Simulation summary

half-Heusler MnPdSb (F-43m) by r²SCAN => unit cell volume 246.8 Å³, number of atoms in the cell 12
Au3Sn (Fm-3m, cubic) by GGA-PBEsol => unit cell volume (Z = 4) 299.2 Å³
Sr2MgSbAs (Cmc2_1, orthorhombic) by GGA-PBEsol => unit cell volume (Z = 4) 611.9 Å³
osbornite (TiN) by r2SCAN+rVV10 => unit cell volume (Z = 4) 75.40 Å³, volume per atom 9.425 Å³
Sn3Pb3C4Ge2 (P3m1, trigonal) by DFT-LDA => unit cell volume 252.7 Å³, number of atoms in the cell 12
scheelite SrWO4 (I41/a) by r²SCAN => unit cell volume (Z = 4) 354.1 Å³
MnP-type IrSi (Pnma, orthorhombic) by PBE+rVV10L => unit cell volume (Z = 4) 114.5 Å³
TiSiC2 (R3m, rhombohedral) by MACE-MPA-0 (machine-learned potential) => unit cell volume (hexagonal axes) 141.4 Å³, number of formula units Z 3
Ag4Mn3O8 (R32, rhombohedral) by r2SCAN+U => unit cell volume (hexagonal axes) 2119 Å³, number of atoms in the cell 180
TiGeSi (F222) by MACE-MPA-0 (machine-learned potential) => unit cell volume 361.3 Å³, number of formula units Z 8, volume per atom 15.05 Å³
CsCdSb (P4/nmm, tetragonal) by r2SCAN+rVV10 => unit cell volume (Z = 2) 215.0 Å³
NbNiSn (F-43m, cubic) by HSE => unit cell volume (Z = 4) 210.5 Å³